LiFeF4 [Cmmm], +1.6% uniaxial strain along [100]; HSE06 hybrid DFT; maximum distance from Fe to its first-shell neighbors: 1.983 angstrom; average lateral strain: -0.332 %